We ran HSE06+SOC on electrons in the conduction band of C4 Ca1 O12 Zn3 (R32, no. 155) and found that its highest power factor normalised by the relaxation time at 300 K is 8.6 ×10¹⁰ W/(m K² s), its highest power factor normalised by the relaxation time at 600 K is 23 ×10¹⁰ W/(m K² s) and its highest power factor normalised by the relaxation time at 900 K is 34 ×10¹⁰ W/(m K² s).

We ran DFT-r2SCAN on Y5Se2S5 (C2/m) and found that its formation energy is -2.31 eV/atom.

When Lu1 O6 Ra2 Ta1 (Fm-3m, no. 225) is calculated with DFT-r2SCAN, the CBM effective mass is 0.70 m0.

When ordered Cs0.5Rb0.125K0.375I (R-3m, no. 166) is calculated with r2SCAN+rVV10, the magnitude of the K quadrupole coupling constant is 0.492 MHz and the highest NQR transition frequency for K is 0.251 MHz.